{"compound": "CsCo2RhCl8", "space_group": "R-3", "method": "r2SCAN+U+rVV10 shifted to the HSE06 gap", "direct absorption onset at α = 1 μm⁻¹ [eV]": 3.08, "calculated excess of the optical onset over the energy gap [eV]": 0.07, "direct absorption onset at α = 10 μm⁻¹ [eV]": 3.31, "α at 589 nm (direct transitions only) [per μm]": 0.00, "theoretical maximum power conversion efficiency of a 0.5 μm thick solar cell from direct absorption [%]": 3.5}
{"compound": "LaI2F", "space_group": "R3m", "method": "r2SCAN shifted to the HSE06 gap + SOC", "direct absorption onset at α = 1 μm⁻¹ [eV]": 3.45, "calculated excess of the optical onset over the energy gap [eV]": 0.06, "direct absorption onset at α = 10 μm⁻¹ [eV]": 4.10, "α at 589 nm (direct transitions only) [per μm]": 0.00, "theoretical maximum power conversion efficiency of a 0.5 μm thick solar cell from direct absorption [%]": 1.5}
{"compound": "tetragonal Na4OAt2", "space_group": "I4/mmm", "method": "r2SCAN+rVV10 shifted to the HSE06 gap", "direct absorption onset at α = 1 μm⁻¹ [eV]": 3.03, "calculated excess of the optical onset over the energy gap [eV]": 0.06, "direct absorption onset at α = 10 μm⁻¹ [eV]": 4.67, "α at 589 nm (direct transitions only) [per μm]": 0.00, "theoretical maximum power conversion efficiency of a 0.5 μm thick solar cell from direct absorption [%]": 4.2}
{"compound": "monoclinic K3CoC6N6", "space_group": "P21/c", "method": "r2SCAN shifted to the HSE06 gap", "direct absorption onset at α = 1 μm⁻¹ [eV]": 6.95, "calculated excess of the optical onset over the energy gap [eV]": 0.09, "direct absorption onset at α = 10 μm⁻¹ [eV]": 7.77, "α at 589 nm (direct transitions only) [per μm]": 0.00, "theoretical maximum power conversion efficiency of a 0.5 μm thick solar cell from direct absorption [%]": 0.0}
{"compound": "monoclinic SrCr2Se4O12", "space_group": "P2/m", "method": "r2SCAN+U shifted to the HSE06 gap", "direct absorption onset at α = 1 μm⁻¹ [eV]": 4.77, "calculated excess of the optical onset over the energy gap [eV]": 0.07, "direct absorption onset at α = 10 μm⁻¹ [eV]": 5.70, "α at 589 nm (direct transitions only) [per μm]": 0.00, "theoretical maximum power conversion efficiency of a 0.5 μm thick solar cell from direct absorption [%]": 0.0}
{"compound": "monoclinic CeRb2O3", "space_group": "C2/m", "method": "r2SCAN shifted to the HSE06 gap", "direct absorption onset at α = 1 μm⁻¹ [eV]": 4.14, "calculated excess of the optical onset over the energy gap [eV]": 0.12, "direct absorption onset at α = 10 μm⁻¹ [eV]": 4.32, "α at 589 nm (direct transitions only) [per μm]": 0.00, "theoretical maximum power conversion efficiency of a 0.5 μm thick solar cell from direct absorption [%]": 0.0}
{"compound": "orthorhombic SnLa2O2S3", "space_group": "Pnma", "method": "r2SCAN shifted to the HSE06 gap", "direct absorption onset at α = 1 μm⁻¹ [eV]": 2.91, "calculated excess of the optical onset over the energy gap [eV]": 0.07, "direct absorption onset at α = 10 μm⁻¹ [eV]": 3.77, "α at 589 nm (direct transitions only) [per μm]": 0.00, "theoretical maximum power conversion efficiency of a 0.5 μm thick solar cell from direct absorption [%]": 5.5}
{"compound": "trigonal SnTi2O6", "space_group": "P-31m", "method": "r2SCAN shifted to the HSE06 gap", "direct absorption onset at α = 1 μm⁻¹ [eV]": 4.18, "calculated excess of the optical onset over the energy gap [eV]": 0.71, "direct absorption onset at α = 10 μm⁻¹ [eV]": 4.49, "α at 589 nm (direct transitions only) [per μm]": 0.00, "theoretical maximum power conversion efficiency of a 0.5 μm thick solar cell from direct absorption [%]": 0.0}